## TlAgMnSnBr6 (space group R3)
PET-OMat-S (machine-learned potential) results
unit cell volume (hexagonal axes): 962.7 Å³
number of atoms in the cell: 30

## Ta2NbC3 (space group Ima2)
LDA results
unit cell volume: 280.7 Å³
number of atoms in the cell: 24

## HP-clinoenstatite magnesium metasilicate
HSE06 results
unit cell volume: 405.8 Å³
number of formula units Z: 8

## Al2InGaTe4 (space group I222)
PBE results
unit cell volume: 483.9 Å³
number of formula units Z: 2

## InGaAl2Sb4 (space group Pmm2)
r²SCAN results
unit cell volume: 244.9 Å³
number of formula units Z: 1

## GaNbO4 (space group F-43m)
HSE06 results
unit cell volume: 595.0 Å³
number of formula units Z: 4

## WMnAl (space group I4mm)
MACE-MPA-0 (machine-learned potential) results
unit cell volume (Z = 2): 81.63 Å³

## Hf2Ir2Co2InZn (space group P-4m2)
PET-OMat-S (machine-learned potential) results
unit cell volume: 126.9 Å³
number of formula units Z: 1

## NaCl-type indium phosphide
PBEsol results
unit cell volume (Z = 4): 162.7 Å³

## MnNiSn (space group F-43m)
r²SCAN results
unit cell volume: 205.4 Å³
number of atoms in the cell: 12

## BaAg2SiTe4 (space group I-42m)
r2SCAN+rVV10 results
unit cell volume (16 atoms): 503.5 Å³

## KCo2Ge2 (space group I4/mmm)
r²SCAN results
unit cell volume (Z = 2): 193.6 Å³
volume per atom: 19.36 Å³

## iridium oxide (IrO2) (space group Pa-3)
MACE-MPA-0 (machine-learned potential) results
unit cell volume (Z = 4): 122.1 Å³

## AuPdIn (space group P63/mmc)
PBEsol results
unit cell volume: 103.2 Å³
number of atoms in the cell: 6
volume per atom: 17.20 Å³

## Ti3HfO8 (space group Pm)
PBEsol results
unit cell volume (12 atoms): 209.1 Å³

## BeLi2Cl4 (space group I-42m)
r²SCAN results
unit cell volume (Z = 2): 303.4 Å³
volume per atom: 21.67 Å³